DFT results

r2SCAN, harmonic predicts that BiSc(BO3)2 (R-3) has an edge wavenumber ratio ν_high/ν_low for the first gap in the r2SCAN lattice vibration spectrum (1 in the absence of a gap) of 1.25, a ZPVE (r²SCAN) of 92.4 meV/atom and a r2SCAN vibrational entropy at 298 K of 176 J/(mol K).
r2SCAN gives SrNiGe (P2_13) an energy above the ground-state hull of 0.0 meV/atom, a cohesive energy of 4.00 eV per atom, a density of states at the Fermi energy of 0.22 per eV per atom, an unenhanced Sommerfeld coefficient γ of 1.53 mJ/(mol K²) and a D_calc of 5.58 g/cm3.
PBEsol+DMFT at 600 K with a fixed double counting predicts that La3CoCu (P-1) has a magnetic-ion contribution to the states at the poorer edge of the DMFT gap (0 if there is no gap or a wide band sets it) of 0.00 % and an electronic heat capacity coefficient by DMFT of 12.35 mJ/(mol K²).
r2SCAN predicts that Ta5Ir4Au (P4/mmm) has an energy above the ground-state hull of 34 meV/atom, a cohesive energy of 7.70 eV per atom, a density of states at the Fermi energy of 0.72 per eV per atom, an unenhanced Sommerfeld coefficient γ of 17.0 mJ/(mol K²), a D_calc of 19.27 g/cm3 and a formation enthalpy with spin-orbit coupling of -0.542 eV per atom.
PBEsol+DMFT gives PdNi2 (C2/m) an electronic specific-heat coefficient γ of 69.18 mJ/(mol K²).
r2SCAN gives MnGaSe3 (Pnma) a phonon entropy at 50 K of 28.5 J/(mol K), a phonon entropy at 100 K of 73.5 J/(mol K), a phonon entropy at 200 K of 142.5 J/(mol K), a phonon entropy at 298 K of 188.5 J/(mol K), a phonon entropy at 600 K of 273.5 J/(mol K) and a phonon entropy at 1000 K of 336.5 J/(mol K).
r2SCAN+U gives CoWO3F2 (Cmcm) a molar heat capacity at constant volume at 50 K of 25.9 J/(mol K), a molar heat capacity at constant volume at 100 K of 65.1 J/(mol K), a molar heat capacity at constant volume at 200 K of 114.1 J/(mol K), a molar heat capacity at constant volume at 298 K of 136.5 J/(mol K), a molar heat capacity at constant volume at 600 K of 161.0 J/(mol K) and a molar heat capacity at constant volume at 1000 K of 169.4 J/(mol K).
PBEsol predicts that scheelite-type ZrGeO4 has a lowest zone-center optical phonon frequency (negative if imaginary) of 160.3 1/cm, an isotropically averaged linear thermal expansion coefficient (TEC) at 300 K of 4.436 10⁻⁶/K, an average Grüneisen parameter at 300 K of 1.021, a heat capacity at constant pressure (300 K) of 108.90 J/(mol K) and an entropy at 298.15 K of 96.48 J/(mol K).